First-principles data

[hybrid DFT (HSE06)] UHBr6 (space group P-1): calculated band-gap energy = 2.73 eV
[DFT (PBEsol)] ScKS2 (space group P-3m1): calculated band-gap energy = 1.67 eV
[hybrid DFT (HSE06)] Ru3FeLa4As4O4 (space group P-4m2): calculated band-gap energy = 0.00 eV
[DFT (PBEsol)] Ga5Co4Fe(101) surface (space group P4/mmm), 11.1-Å-thick slab: calculated band-gap energy = 0.00 eV